Computed values

## Zr<sub>3</sub>Pt<sub>4</sub>As<sub>4</sub> (space group I-42m, no. 121)
DFT-PBEsol results
unit cell volume (22 atoms): 449.2 Å³
volume per atom: 20.42 Å³

## NiCu3In2 (space group P-3m1)
DFT-r2SCAN results
unit cell volume (6 atoms): 86.04 Å³

## ilmenite-type lithium niobate
DFT-PBEsol results
unit cell volume (hexagonal axes, Z = 6): 330.6 Å³

## ordered Cs<sub>0.5</sub>K<sub>0.5</sub>SbO<sub>2</sub> (space group C2, no. 5)
OFR2 results
remark: doubtful: it relaxed to a cell whose proportions differ from the given one's by over 8%
unit cell volume (16 atoms): 346.1 Å³